[PET-MAD-S 1.6+D3(BJ) (machine-learned potential)] MoS2Se2W in #8: highest zone-center phonon frequency of the computed cell = 410.5 cm-1, E_mix (ref. MoSSe and WSSe, both Cm) = -0.429 meV atom⁻¹
[DFT (r2SCAN)] Sc2Sn in Pnma: Sc 3d orbital occupancy per atom = 1.9, occupied Sc 3d band center relative to the Fermi level = -1.44 eV, Sn 5s orbital occupancy per atom = 1.4, occupied Sn 5s band center relative to the Fermi level = -7.88 eV, Sn 5p orbital occupancy per atom = 3.4, occupied Sn 5p band center relative to the Fermi level = -2.60 eV
[hybrid DFT (HSE06)] TlTmTe2 in R-3m: electronic contribution to the dielectric constant = 8.67, optical refractive index = 2.94, birefringence = 0.128, below-bandgap Fresnel reflectance = 0.243, electronic polarizability = 22.8 Å³ per formula unit
[r²SCAN+U] Sr2EuCu2NbO8 in I4/mcm: minimum Cu–O interatomic distance = 1.94 angstrom, minimum Nb–O interatomic distance = 1.95 angstrom, minimum Eu–O interatomic distance = 2.44 angstrom, minimum Sr–O interatomic distance = 2.73 angstrom
[SevenNet-l3i5 (machine-learned potential)] NiPtCu3 in Imm2: Hill shear modulus = 50.36 GPa, Hill-averaged Young's modulus = 137.8 GPa, Hill-averaged Poisson ratio = 0.368, vL (polycrystal) = 4.528 km/s, transverse acoustic velocity vT in polycrystalline form = 2.066 km/s, ΘD (elastic) = 298.6 K
[DFT (r2SCAN)] BaNd2S5Zn in #140: shear modulus = 37.1 GPa, elastic modulus (E) = 94.1 GPa, Poisson's ratio = 0.27, crystallographic density Dx = 5.09 g/cm3, inverse volume compressibility = 67.2 GPa, universal anisotropy index (5G_V/GR + KV/KR − 6) = 0.08
[r²SCAN+U] Ca2NiO6Rh in #14: electron effective mass along [010] = 2.1 m_e, effective mass of electrons at an angle of 23° to the normal of the (100) plane = 5.0 m_e, electron effective mass along an axis tilted 4 degrees from [10−1] = 28 m_e
[r²SCAN shifted to the HSE06 gap] MgRh2SnO6 in R3: RI (long-wavelength limit) = 2.49, electronic contribution to the dielectric constant = 6.22, refractive index at a wavelength of 589 nm = 2.67, long-wavelength Δn = 0.051, optical birefringence at 589 nm = 0.074, Vd = 9.7
[DFT (r2SCAN)] Y5ZrIr6 in Immm: Y 4d orbital occupancy per atom = 2.1, occupied Y 4d band center relative to the Fermi level = -3.03 eV, Zr 4d orbital occupancy per atom = 2.8, occupied Zr 4d band center relative to the Fermi level = -3.27 eV, Ir 5d orbital occupancy per atom = 8.1, occupied Ir 5d band center relative to the Fermi level = -2.77 eV
[DFT (PBEsol)] Cu2ZrSSeTe in P-1, neutral Cu-on-S antisite, 24-atom cell (remark: doubtful): total spin moment ms of the cell = 0.194 Bohr magnetons, largest local magnetic moment (spin contribution) = 0.030 Bohr magnetons
[r²SCAN+rVV10] TiTe2 (0001) [P-3m1]/GeTe (11-20) [R3m] interface (remark: this method failed a lab check: work of separation): interface separation energy = 0.318 J m-2
[DFT (r2SCAN)] monoclinic HfO2 in P21/c, Ba on Hf's site next to Ca on Hf's site: metastable transition level (3-/4-) above Ev = 1.61 eV
[r²SCAN+rVV10] Hf2S6Ti in #12: mean on-site interatomic force constant (IFC) for Hf = 191 N/m, mean on-site interatomic force constant (IFC) for Ti = 131 N/m, mean on-site interatomic force constant (IFC) for S = 137 N/m
[MACE-MPA-0 (machine-learned potential)] Pb2HgSTeSe in Cm: lowest Γ-point phonon frequency excluding acoustic modes (imaginary reported as negative) = -59.51 cm-1
[DFT (r2SCAN)] LiO5SbSi in #15: electron effective mass = 0.47 m_e
[DFT (r2SCAN)] KSi2O4(OH) in C2/m: total magnetic moment per atom = 0.00 Bohr magnetons per atom